Formula  Symmetry  Case  Method  Remark  Result
Ca₂Hf₇O₁₆  R3̄, rhombohedral  Cl_O center, 18f (0.01, 0.29, 0.96), growth conditions giving the lowest defect formation energy  r²SCAN with HSE06 band edges  -  defect formation energy of the +1 charge state for EF at the valence band edge -2.20 eV; defect formation energy of the -1 charge state for EF at the valence band edge 6.72 eV
GaAl3N4  Cm  Ga on Al's site, site 2a at 0.75 0 0.08, in the growth that favours it most  r²SCAN with HSE06 band edges  -  defect formation energy of the 0 charge state for EF at the valence band edge 0.07 eV
BiPS₄  Ibca, orthorhombic  O_S center, 16f (0.24, 0.17, 0.09), growth conditions giving the lowest defect formation energy  r²SCAN+rVV10 with HSE06 band edges  -  defect formation energy of the +2 charge state for EF at the valence band edge -1.39 eV; defect formation energy of the 0 charge state for EF at the valence band edge 0.37 eV; defect formation energy of the -1 charge state for EF at the valence band edge 2.97 eV; defect formation energy of the -2 charge state for EF at the valence band edge 5.34 eV
MgTiIrAl  F4̄3m, cubic  C_Al center, optimal growth conditions for forming the defect  r²SCAN with HSE06 band edges  further charges may be stable  defect formation energy of the +1 charge state for EF at the valence band edge 5.33 eV; defect formation energy of the 0 charge state for EF at the valence band edge 4.76 eV; defect formation energy of the -1 charge state for EF at the valence band edge 4.77 eV; defect formation energy of the -3 charge state for EF at the valence band edge 5.21 eV
PbFCl-type NdOCl  -  Cl_O center, optimal growth conditions for forming the defect  r²SCAN with HSE06 band edges  further charges may be stable  defect formation energy of the +1 charge state for EF at the valence band edge -2.85 eV; defect formation energy of the 0 charge state for EF at the valence band edge 2.61 eV; defect formation energy of the -2 charge state for EF at the valence band edge 15.39 eV
zinc-blende CdSe  -  F_Se center, optimal growth conditions for forming the defect  r²SCAN+rVV10 with HSE06 band edges  -  defect formation energy of the +1 charge state for EF at the valence band edge -0.03 eV; defect formation energy of the 0 charge state for EF at the valence band edge 1.48 eV; defect formation energy of the -1 charge state for EF at the valence band edge 3.18 eV
Ba₃Sc(CO₃)F₇  Cmcm, orthorhombic  Hᵢ center, optimal growth conditions for forming the defect  r²SCAN with HSE06 band edges  -  defect formation energy of the +1 charge state for EF at the valence band edge -1.87 eV; defect formation energy of the 0 charge state for EF at the valence band edge 3.40 eV; defect formation energy of the -1 charge state for EF at the valence band edge 6.70 eV
8H-ZnS  P63mc  Fe on Zn's site, site 2b at 1/3 2/3 0.12, in the growth that favours it most  r²SCAN with HSE06 band edges  -  defect formation energy of the +1 charge state for EF at the valence band edge -0.85 eV; defect formation energy of the 0 charge state for EF at the valence band edge 0.25 eV; defect formation energy of the -1 charge state for EF at the valence band edge 3.13 eV